Calculated properties

Al2InN3 (P3m1); PET-OMAD-S (machine-learned potential); cell volume (Z = 1): 72.48 Å³
Rh2RuFe (P4/mmm); r²SCAN; volume of the conventional unit cell: 53.36 Å³; number of formula units Z: 1
Li4CS6O (P31m); PBE+D4; cell volume (Z = 1): 182.5 Å³; volume per atom: 15.21 Å³
PtS2 (R-3m); r2SCAN+rVV10; volume of the conventional unit cell (hexagonal axes): 199.5 Å³; number of formula units Z: 3
Li3Sc7Ge4Mo12S42 (P1); r²SCAN; cell volume: 1427 Å³; number of formula units Z: 1
In3RhTe (Pnma); PBEsol; volume of the unit cell (20 atoms): 498.6 Å³
GeBrF (Pnma); r2SCAN+rVV10; unit cell volume: 269.3 Å³; number of atoms in the cell: 12
Ca3ScAlSb4 (R3c); r²SCAN; volume of the unit cell (hexagonal axes, Z = 24): 6335 Å³